First-principles data

* La$_4$O$_4$Se$_3$ (space group Amm2, #38): DFT-r2SCAN upper bound on the polarization switching barrier 4.1 meV atom⁻¹, polar double-well depth (upper bound) 4.1 meV atom⁻¹, ideal polarisation reversal field (upper limit) 11.1 MV/cm, excess energy of the non-polar reference phase over the polar crystal 4.1 meV atom⁻¹
* wurtzite magnesium monoxide (space group P6$_3$mc, #186): DFT-HSE06 calculated band gap E$_g$ 5.08 eV; vs experimental value: MgO (Fm-3m): band gap = 7.7 eV (approximate)
* Ge$_2$SeS (space group Pmc2$_1$, #26): r2SCAN+rVV10 and r2SCAN single-crystal elastic constant C11 97.3 GPa, single-crystal elastic constant C12 37.0 GPa, single-crystal elastic constant C13 13.3 GPa, single-crystal elastic constant C22 40.0 GPa, single-crystal elastic constant C23 8.9 GPa, single-crystal elastic constant C33 48.3 GPa
* Rb$_2$CdTiS$_4$ (space group Pmmn, #59): r2SCAN+rVV10 ΔH$_f$ -1.33 eV atom⁻¹
* Sr$_3$AlSb$_3$ (space group Cmce, #64), positive charge carriers (holes): HSE06 with spin–orbit coupling 300 K Seebeck coefficient when doped to 1e+18 carriers per cubic centimeter 458 μV K⁻¹, 300 K Seebeck coefficient when doped to 1e+19 carriers per cubic centimeter 267 μV K⁻¹, 300 K Seebeck coefficient when doped to 1e+20 carriers per cubic centimeter 106 μV K⁻¹, 300 K Seebeck coefficient when doped to 1e+21 carriers per cubic centimeter 23 μV K⁻¹
* Sr2RhTaO6 (space group I4/m), holes: HSE06 with spin–orbit coupling peak thermoelectric power factor per relaxation time at room temperature 22 ×10¹⁰ W/(m K² s), peak thermoelectric power factor per relaxation time at 600 K 46 ×10¹⁰ W/(m K² s), peak thermoelectric power factor per relaxation time at 900 K 62 ×10¹⁰ W/(m K² s)
* Sc$_2$S$_2$IBr (space group Pmm2, #25): r2SCAN+rVV10 mean energy of the filled bromine 4p states measured from the valence band edge -2.38 eV
* Zr3RhC (space group Cmcm): DFT-r2SCAN imaginary part of the interband dielectric function at 0.5 eV 70, imaginary part of the interband dielectric function at 0.75 eV 43, imaginary part of the interband dielectric function at 1 eV 37, imaginary part of the interband dielectric function at 1.25 eV 33, imaginary part of the interband dielectric function at 1.5 eV 27, imaginary part of the interband dielectric function at 2 eV 19
* perovskite potassium zinc trifluoride, (001) plane strained biaxially by +1.5%: evGW0@PBEsol calculated E$_g$^dir 9.710 eV
* Cu$_2$In$_2$TeS$_3$ (space group C2, #5): r2SCAN with spin–orbit coupling (remark: The undoped crystal's own electrons and holes change the coefficient by 10 μV/K or more up to 10¹⁹ per cm³ at 600 K and up to 10²⁰ at 900 K, and the second set's often at heavier doping and lower temperature too. Those values, of which some even have their sign reversed, hang on the gap, and on giving electrons and holes the same relaxation time. r2SCAN usually makes a gap too narrow. HSE06 gives these bands a gap of 1.01 eV) Seebeck coefficient along the most conductive principal axis at room temperature without doping -442 μV K⁻¹, Seebeck coefficient along the most conductive principal axis at 600 K without doping -203 μV K⁻¹, Seebeck coefficient along the most conductive principal axis at 900 K without doping -134 μV K⁻¹, S (undoped, second-best conducting axis, 300 K) -412 μV K⁻¹, S (undoped, second-best conducting axis, 600 K) -196 μV K⁻¹, S (undoped, second-best conducting axis, 900 K) -132 μV K⁻¹
* Fe$_5$Ge$_3$ (space group P6$_3$/mcm, #193), iron-site nickel (NiFe) (8-fold site), sublattice concentration 1/20: r2SCAN+rVV10 (remark: doubtful: it includes the strain energy of another functional's geometry) substitution energy -0.24 eV
* Pm$\bar{3}$m LaPd$_3$(111) deposited on P6$_3$/mmc InGaO$_3$(0001): r2SCAN+rVV10 shortest film–substrate distance 2.16 Å, interfacial dipole -1.14 eV
* Cu2FeI4 (space group I-42m): r2SCAN+U volumetric mass density 5.09 g/cm³, energy relative to competing phases 7 meV atom⁻¹
* Sr$_2$PdGa$_{10}$ (space group I4/mmm, #139), strontium-site sodium (NaSr), sublattice concentration 1/4: DFT-HSE06 substitution energy 1.63 eV
* HfCuAu (space group I4mm): DFT-r2SCAN atomic volume 16.7 Å3/atom
* Al$_4$GeO$_8$ (space group C2/m, #12): DFT-r2SCAN magnetization M 0.00 Bohr magnetons per atom